compound; symmetry; functional; result
Zr2NS; P4/mmm; optB86b-vdW; conventional cell volume (4 atoms) 59.50 Å³
antifluorite Li2Te; Fm-3m; GGA-PBEsol; "unit cell volume 269.3 Å³; number of formula units Z 4; volume per atom 22.44 Å³"